First-principles data

Task: estimate the r2SCAN result for Sr2PdAu3Ga4 (space group P-4m2).
Answer: elastic constant C11 120 GPa, elastic constant C12 40.9 GPa, elastic constant C13 72.5 GPa, elastic constant C33 101 GPa, elastic constant C44 28.7 GPa and elastic constant C66 16.2 GPa

Q: What does r2SCAN give for WMo (space group P21/m, monoclinic)?
A: The elastic constant C11 is 471 GPa, the elastic constant C12 is 212 GPa, the elastic constant C13 is 210 GPa, the elastic constant C22 is 482 GPa, the elastic constant C23 is 199 GPa and the elastic constant C33 is 480 GPa.

Task: estimate the r2SCAN result for KInP2S7 (space group C2, monoclinic).
Answer: elastic constant C46 0.3 GPa

Task: estimate the r²SCAN+rVV10 result for Ba5Zn3 (space group P4/mmm, tetragonal).
Answer: elastic constant C11 36.2 GPa, elastic constant C12 9.0 GPa, elastic constant C13 8.3 GPa, elastic constant C33 25.0 GPa, elastic constant C44 8.1 GPa and elastic constant C66 13.8 GPa

Q: What does r2SCAN give for Al4CON2 (space group I-42m, tetragonal)?
A: The elastic constant C11 is 258 GPa, the elastic constant C12 is 156 GPa, the elastic constant C13 is 141 GPa, the elastic constant C33 is 294 GPa, the elastic constant C44 is 162 GPa and the elastic constant C66 is 172 GPa.

Q: What does r²SCAN+rVV10 give for NH4Zn(HPO4)(H2PO4) (space group P21/c, monoclinic)?
A: The elastic constant C46 is 6.9 GPa.

Task: estimate the r²SCAN+rVV10 result for C14H13AgF6N5P (space group P-1, triclinic).
Answer: elastic constant C45 2.2 GPa, elastic constant C46 1.2 GPa and elastic constant C56 2.5 GPa

Task: estimate the r²SCAN+rVV10 result for La2Y2CSb2 (space group I4/mmm, tetragonal).
Answer: elastic constant C11 144 GPa, elastic constant C12 32.9 GPa, elastic constant C13 38.1 GPa, elastic constant C33 129 GPa, elastic constant C44 18.2 GPa and elastic constant C66 62.1 GPa